First-principles data

Within DFT (r2SCAN), MgMnS2 (R3m) is found to have a largest spin moment within a sphere of 4.18 μB.